HSE06 gives LiV2F6 (P42/mnm) a calculated gap of one spin of 9.59 eV.
HSE06 predicts that orthorhombic BaFePu2N4 (#63) has a calculated gap of one spin of 2.32 eV.
HSE06 predicts that rhombohedral Mn3CrSe6 (#146) has a calculated gap of one spin of 2.28 eV.
HSE06 gives trigonal Mn3SeI7 (#156) a calculated gap of one spin of 2.94 eV.